First-principles data

Crystal & Symmetry & Case & Theory & Result \\
\hline
SrTcF6 & R-3m & - & r²SCAN & energy above hull 7 meV/atom; cohesive energy 4.83 eV/atom; density 4.64 g/cm³ \\
In2CaGe & Fm-3m, cubic & - & HSEsol & calculated band gap 0.00 eV \\
MgPd2Zn5 & Pbam, orthorhombic & - & r²SCAN & mean Bader charge (Mg) 1.59 e; mean Bader charge (Pd) -0.90 e; mean Bader charge (Zn) 0.04 e \\
AgMo6Te6 & C2/m, monoclinic & Mo(3d) photoemission peak, reference: molybdenum, in space group 229 & r²SCAN & binding energy from the Fermi level 227.38 eV; binding energy shift -0.52 eV; initial state part of the shift -0.52 eV; screening part of the shift 0.00 eV \\